DFT results

formula; space group; theory; entropy of lattice vibrations at 50 K [J/(mol K)]; entropy of lattice vibrations at 100 K [J/(mol K)]; entropy of lattice vibrations at 200 K [J/(mol K)]; entropy of lattice vibrations at 298 K [J/(mol K)]; entropy of lattice vibrations at 600 K [J/(mol K)]; entropy of lattice vibrations at 1000 K [J/(mol K)]
In2Ca; P6_3/mmc, No. 194; r²SCAN; 17.7; 49.5; 94.5; 123.0; 174.3; 212.4
In6WO12; R-3; r²SCAN; 30; 110; 270; 405; 694; 925
PdSiSe3; C2/m, No. 12; r2SCAN+rVV10; 23.0; 60.5; 122.0; 165.5; 248.0; 310.5
cubic PtBaAs; -; r2SCAN+rVV10; 23.1; 56.4; 101.1; 129.6; 180.9; 219.0
Ag6SiF12; R-3; r²SCAN; 118; 264; 483; 640; 948; 1184
In2Ba4Te2S5; P4/mbm, No. 127; r2SCAN+rVV10; 83; 214; 400; 520; 741; 906
HgTl2GeTe4; I-42m, No. 121; r2SCAN+rVV10; 123.2; 228.8; 356.0; 433.6; 572.0; 673.6
SnAg3Cl2F6; C2/m, No. 12; r²SCAN; 79; 175; 323; 425; 623; 773
ZrSe3; P2_1/m, No. 11; r2SCAN+rVV10; 17.6; 52.0; 106.8; 143.6; 211.2; 261.6
CuCoAlSe4; P4122; r²SCAN; 18.9; 69.3; 159.6; 221.9; 339.5; 427.7
Ca3Mn(SO4)2(OH)6·3H2O; P63/mmc; r2SCAN+U; 28; 119; 318; 490; 896; 1256
Zn2SnO4; P4122; r²SCAN; 8.4; 34.3; 91.0; 140.7; 247.1; 332.5